Computed values

Formula, Space group, Case, expt., Theory, Remark, Result
cubic Fe12CoGe3, Pm-3m, -, -, DFT-r2SCAN, -, vibrational Helmholtz energy A_vib at 50 K 36 meV atom⁻¹; vibrational Helmholtz energy A_vib at 100 K 34 meV atom⁻¹; vibrational Helmholtz energy A_vib at 200 K 18 meV atom⁻¹; vibrational Helmholtz energy A_vib at 298 K -7 meV atom⁻¹; vibrational Helmholtz energy A_vib at 600 K -128 meV atom⁻¹; vibrational Helmholtz energy A_vib at 1000 K -347 meV atom⁻¹
tetragonal MnCoGa, I4mm, -, -, DFT-r2SCAN, -, formation energy from the elements -0.26 eV per atom
orthorhombic NaLi2O9, Imm2, -, -, MACE-MPA-0 (machine-learned potential), doubtful: it relaxed to a cell whose proportions differ from the given one's by over 8%; without LO-TO splitting, highest Γ-point phonon frequency 956 1/cm
monoclinic Mg2V3O8, C2/m, -, -, r2SCAN+U, -, electron density-of-states effective mass 4.0 m_0; conduction band effective density of states Nc at 300 K 2e+20 cm⁻³; energy offset of the next same-spin conduction band 0.38 eV; mh* 5.6 m_0; valence band DOS mass 5.7 m_0; effective density of states for holes at T = 300 K 3.4e+20 cm⁻³
tetragonal TlInTe2, I4/mcm, -, -, "a model fitted to full electron-phonon transport (PBEsol, on bands fitted to HSE06's, with spin-orbit coupling)", -, "peak directionally averaged thermoelectric power factor for holes, predicted by a model fit to full matrix elements 8.5 μW/(cm K²)"
η-AuSn4, Ccce, -, "AuSn4 (orthorhombic, Aea2): superconducting temperature = 2.38 K", PBEsol + SOC, -, electron-phonon coupling strength 0.71; Σλ_ν/λ for the three lowest phonon branches (ν = 1–3) 26 %; critical temperature for superconductivity 2.1 K; anisotropic superconducting transition temperature 2.1 K; Tc^McMillan 2.3 K; Tc^AD 2.4 K
tetragonal RuPt, P4/mmm, shear strain of +6.75% between the [100] and [001] directions, -, GAM, -, lowest q = 0 optical phonon frequency ν_opt (minus sign if imaginary) 145.9 1/cm
tetragonal Cu2AuIn, P4/mmm, -, -, DFT-r2SCAN, -, lowest q = 0 optical phonon frequency ν_opt (minus sign if imaginary) 57.56 1/cm
hexagonal La2O3, -, "vacancy-assisted diffusion of substitutional Cl on O sites, charge state +3", -, DFT-r2SCAN, "The guest and the vacancy have formal charges of one sign, so they may repel, and be kept together only by the definition; In r2SCAN a form with the empty site further from the guest, or the host further rearranged, lies up to 0.2 eV below the lowest compact form", migration energy for two-dimensional diffusion in the (0 0 1) plane 1.03 eV; upper bound to the energy barrier for migration in three dimensions 3.25 eV
orthorhombic TcNi2B2, Pmmn, -, -, DFT-r2SCAN, -, calculated bandgap energy 0.00 eV
cubic Sr3PbO4, Pm-3m, (110) facet, -, DFT-r2SCAN, -, surface energy 0.74 J m⁻²
trigonal NbMoN, P31m, -, -, MACE-MPA-0 (machine-learned potential), -, isotropic shear modulus μ (Hill approximation) 75.70 GPa; VRH Young's modulus 206.8 GPa; single-crystal elastic constant C11 385.4 GPa; single-crystal elastic constant C12 204.2 GPa; single-crystal elastic constant C13 208.9 GPa; single-crystal elastic constant C33 311.4 GPa
KNaYScTe4, P2/m, -, -, DFT-HSE06, -, K–neighbour distance averaged over the 6 closest atoms 3.376 angstrom; Na–neighbour distance averaged over the 6 closest atoms 3.432 angstrom
shandite-type Ni3Sn2S2, R-3m, -, -, DFT-r2SCAN, -, formation energy from the elements -0.39 eV per atom
hexagonal MnPdSi, P-62m, "(10-10) facet, outermost layer Mn, subsurface Si", -, DFT-r2SCAN, -, site-projected magnetic moment of the outermost Mn atoms 3.89 μB
Sc5Mg4Rh, P4/mmm, -, -, DFT-r2SCAN, -, width of the hyperbolic frequency range 0.00 eV; average interband dielectric loss factor ε″ over the 800–2500 nm band 27